HfZrVS6 (P312) | rev-vdW-DF2 | conventional cell volume (9 atoms): 183.6 Å³ | volume per atom: 20.40 Å³
Mn3AlC (Pm-3m) | DFT-PBE | unit cell volume: 55.26 Å³ | number of atoms in the cell: 5